DFT results

With DFT (r2SCAN), we obtain for Zr6NiP2 [P-62m, no. 189] a ΔH_f of -0.88 eV per atom. Calculations on the PtSn2 (100) surface [P21/c, no. 14] (12.1 Å slab) with hybrid DFT (HSE06) yield a work function Φ of 4.27 eV. Calculations on InSbSeTe2 [C2/m, no. 12] with rVV10 yield a min. optical phonon freq. at Γ (imag. as negative) of 38.70 1/cm. With r2SCAN+rVV10, we obtain for La(100) [Fm-3m] with a Ba3SnO(110) [Pm-3m] overlayer a work of separation W_sep of 0.986 J m-2, a shortest distance across the interface of 2.28 Å and a contact potential difference Φ(Ba3SnO) − Φ(La) of -1.10 eV.